Simulation summary

Nd3MoO7 (P212121) by r2SCAN+U → E(VB) − E(VB−1) in the spin channel of the valence-band maximum 0.00 eV
monoclinic Cu1 Fe1 Na2 O4 (P2/m) by r2SCAN+U → E(VB) − E(VB−1) in the spin channel of the valence-band maximum 0.04 eV
monoclinic Li3 Mg2 O6 Pu1 (C2/m) by r2SCAN → E(VB) − E(VB−1) in the spin channel of the valence-band maximum 0.08 eV
monoclinic Hf2 K2 Mn1 Se6 (C2/m) by r2SCAN+rVV10 → E(VB) − E(VB−1) in the spin channel of the valence-band maximum 0.05 eV
monoclinic As2 Mg1 Mn1 O7 (P2_1/c) by r2SCAN+U → E(VB) − E(VB−1) in the spin channel of the valence-band maximum 0.06 eV
triclinic C14H16CoN6O4S2 (P-1) by r2SCAN+rVV10 → E(VB) − E(VB−1) in the spin channel of the valence-band maximum 0.07 eV, energy separation between the spin-up and spin-down valence-band maxima 0.42 eV
monoclinic Ca2 N4 Pu1 Sc1 (P2/m) by r2SCAN → E(VB) − E(VB−1) in the spin channel of the valence-band maximum 0.14 eV
FeSCl7 (P21/c) by r2SCAN+U+rVV10 → E(VB) − E(VB−1) in the spin channel of the valence-band maximum 0.00 eV
monoclinic Cu1 La2 Mn1 O8 Sr2 (C2/m) by r2SCAN+U → E(VB) − E(VB−1) in the spin channel of the valence-band maximum 0.11 eV
tetragonal Br2 Cl4 Tc1 Tl2 (I4/mmm) by r2SCAN+rVV10 → E(VB) − E(VB−1) in the spin channel of the valence-band maximum 0.00 eV
monoclinic ordered Sr0.5Ca1.5CuO3 (Cm) by r2SCAN → E(VB) − E(VB−1) in the spin channel of the valence-band maximum 0.12 eV
orthorhombic Cl1 Cu1 La1 Nb2 O7 (Pbam) by r2SCAN → E(VB) − E(VB−1) in the spin channel of the valence-band maximum 0.00 eV
double perovskite LiNd2OsO6 by r2SCAN → E(VB) − E(VB−1) in the spin channel of the valence-band maximum 0.10 eV
triclinic Cl8 Mg2 Pu1 Rb1 (P-1) by r2SCAN+rVV10 → E(VB) − E(VB−1) in the spin channel of the valence-band maximum 0.20 eV, energy separation between the spin-up and spin-down valence-band maxima 1.99 eV
tetragonal Fr1 O4 Pu1 (P4/mmm) by r2SCAN → E(VB) − E(VB−1) in the spin channel of the valence-band maximum 0.20 eV
orthorhombic Mo1 O4 Rb3 (Pmn2_1) by r2SCAN+U+rVV10 → E(VB) − E(VB−1) in the spin channel of the valence-band maximum 0.00 eV
monoclinic Cs1 F3 Mn1 O3 P1 (P2_1) by r2SCAN+U → E(VB) − E(VB−1) in the spin channel of the valence-band maximum 0.27 eV
monoclinic Ge1 Na2 Se4 U1 (P2/m) by r2SCAN+rVV10 → E(VB) − E(VB−1) in the spin channel of the valence-band maximum 0.37 eV
triclinic Br4 Cs1 Fe1 K1 (P-1) by r2SCAN+U+rVV10 → E(VB) − E(VB−1) in the spin channel of the valence-band maximum 0.00 eV
trigonal Cl6 Pd1 Sc1 Tl1 (P312) by r2SCAN+rVV10 → E(VB) − E(VB−1) in the spin channel of the valence-band maximum 0.06 eV
triclinic Mn5 O24 P6 V1 (P1) by r2SCAN+U → E(VB) − E(VB−1) in the spin channel of the valence-band maximum 0.02 eV, energy separation between the spin-up and spin-down valence-band maxima 0.05 eV
cubic Eu1 Ni1 O6 Sr1 W1 (F-43m) by r2SCAN+U → E(VB) − E(VB−1) in the spin channel of the valence-band maximum 0.01 eV
tetragonal Ba2 Cu1 O6 U1 (I4/m) by r2SCAN → E(VB) − E(VB−1) in the spin channel of the valence-band maximum 0.05 eV
orthorhombic Cs1 Ir1 K2 O2 (Pnnm) by r2SCAN+rVV10 → E(VB) − E(VB−1) in the spin channel of the valence-band maximum 0.00 eV